First-principles data

| Formula | Method | Result |
|---|---|---|
| P63/mmc PtSn (10-10)/R-3c AlF3 (11-20) interface | r2SCAN+rVV10 | shortest nearest-neighbour distance across the interface 2.78 Å; interfacial dipole shift 0.0144 eV |
| Pm-3m CoAl (110)/P42/mcm AgTaF6 (102) interface | r2SCAN+rVV10 | shortest nearest-neighbour distance across the interface 1.95 Å; interfacial dipole shift -0.74 eV |
| P-6m2 WC(10-11) on R-3m La2GeI2(0001) | r2SCAN+rVV10 | shortest nearest-neighbour distance across the interface 2.88 Å; interfacial dipole shift -0.17 eV |
| Fm-3m NbN(100) on F-43m GaN(100) | r2SCAN+rVV10 | shortest nearest-neighbour distance across the interface 1.81 Å; interfacial dipole shift -4.49 eV |
| Im-3m Na (110)/F-43m InP (110) interface | r2SCAN+rVV10 | shortest nearest-neighbour distance across the interface 2.83 Å; interfacial dipole shift -2.00 eV |
| I-43m Li3NbO4 (110)/P3221 SiO2 (10-11) interface, coincidence cell 2 | r2SCAN+rVV10 | shortest nearest-neighbour distance across the interface 1.62 Å |
| Fm-3m Cu (100)/C2/c CaGa4O7 (110) interface | r2SCAN+rVV10 | shortest nearest-neighbour distance across the interface 1.93 Å; interfacial dipole shift -0.09 eV |
| Pnma Ir2Si (010)/Fd-3m Si (110) interface | r2SCAN+rVV10 | shortest nearest-neighbour distance across the interface 2.32 Å; interfacial dipole shift 0.444 eV |
| P63/mmc Ti (0001)/R-3m GeSb2Te4 (0001) interface | r2SCAN+rVV10 | shortest nearest-neighbour distance across the interface 2.56 Å |
| I41/amd Mo2N (001)/P4/nmm SrTiN2 (001) interface | r2SCAN+rVV10 | shortest nearest-neighbour distance across the interface 2.28 Å; interfacial dipole shift 2.31 eV |
| Fm-3m Ag (110)/Aem2 Bi2TeO5 (100) interface | r2SCAN+rVV10 | shortest nearest-neighbour distance across the interface 2.36 Å; interfacial dipole shift 0.575 eV |
| Pm-3m SmRh (110)/P4/nmm SrHCl (001) interface | r2SCAN+rVV10 | shortest nearest-neighbour distance across the interface 2.75 Å; interfacial dipole shift 0.63 eV |
| P63/mmc Ti(10-10) on P3221 SiO2(01-11) | r2SCAN+rVV10 | shortest nearest-neighbour distance across the interface 2.03 Å |
| Fd-3m YPt2 (110)/R-3m RbPrSe2 (10-14) interface | r2SCAN+rVV10 | shortest nearest-neighbour distance across the interface 2.48 Å; interfacial dipole shift 1.32 eV |
| Pm-3n V3Si(110) on Pm-3m SrTiO3(110) | r2SCAN+rVV10 | shortest nearest-neighbour distance across the interface 1.85 Å; interfacial dipole shift -0.0878 eV |
| P63/mmc Tc (10-10)/C2/m Al2O3 (100) interface | r2SCAN+rVV10 | shortest nearest-neighbour distance across the interface 2.30 Å; interfacial dipole shift 0.94 eV |
| R3m NiS (10-11)/P63/mmc Ti3Al (10-10) interface | r2SCAN+rVV10 | shortest nearest-neighbour distance across the interface 2.29 Å |
| I4/mcm Zr2Si (211)/R-3m KNdTe2 (10-14) interface | r2SCAN+rVV10 | shortest nearest-neighbour distance across the interface 2.86 Å; interfacial dipole shift 0.74 eV |
| P-6m2 WC (10-10)/Pn-3m SiC2N4 (100) interface | r2SCAN+rVV10 | shortest nearest-neighbour distance across the interface 1.45 Å; interfacial dipole shift -2.28 eV |
| P63/mmc Lu (10-11)/F-43m YNiSb (110) interface | r2SCAN+rVV10 | shortest nearest-neighbour distance across the interface 2.46 Å; interfacial dipole shift -0.22 eV |
| P41212 SiO2(001) on Fm-3m LaP(100) | r2SCAN+rVV10 | shortest nearest-neighbour distance across the interface 2.16 Å |
| Pm-3m MgAg (100)/I23 Bi12SiO20 (100) interface | r2SCAN+rVV10 | shortest nearest-neighbour distance across the interface 1.91 Å |
| Imm2 Cu2GeTe3 (010)/P42/m La2Pd2O5 (100) interface | r2SCAN+rVV10 | shortest nearest-neighbour distance across the interface 1.93 Å; interfacial dipole shift 0.951 eV |
| Pm-3m MgPd(110) on R-3c NdAlO3(01-12), fit 3 | r2SCAN+rVV10 | shortest nearest-neighbour distance across the interface 1.96 Å |
| F-43m YNiSb (100)/F-43m SiC (100) interface, coincidence cell 2 | r2SCAN+rVV10 | shortest nearest-neighbour distance across the interface 1.99 Å; interfacial dipole shift -2.79 eV |
| P63/mmc WSe2 (0001)/I41/a NbO2 (100) interface | r2SCAN+rVV10 | shortest nearest-neighbour distance across the interface 3.09 Å; interfacial dipole shift 0.48 eV |
| R-3c Zr3O(0001) on R-3m Sb2Te3(0001) | r2SCAN+rVV10 | shortest nearest-neighbour distance across the interface 2.79 Å; interfacial dipole shift 0.0302 eV |
| Fd-3m MgAl2O4 (100)/Fd-3m ZnGa2O4 (100) interface, coincidence cell 2 | r2SCAN+rVV10 | shortest nearest-neighbour distance across the interface 1.90 Å |
| Pm-3m ScPd3 (110)/Cc Cu2GeSe3 (010) interface | r2SCAN+rVV10 | shortest nearest-neighbour distance across the interface 2.43 Å; interfacial dipole shift -0.69 eV |
| P63/mmc Co (0001)/Fm-3m GeTe (111) interface | r2SCAN+rVV10 | shortest nearest-neighbour distance across the interface 2.42 Å; interfacial dipole shift 0.85 eV |
| Fm-3m ThN (100)/Fd-3m MgSc2S4 (110) interface | r2SCAN+rVV10 | shortest nearest-neighbour distance across the interface 2.17 Å |
| P63/mmc Nd (0001)/R-3m RbTmO2 (0001) interface | r2SCAN+rVV10 | shortest nearest-neighbour distance across the interface 4.29 Å; interfacial dipole shift 1.81 eV |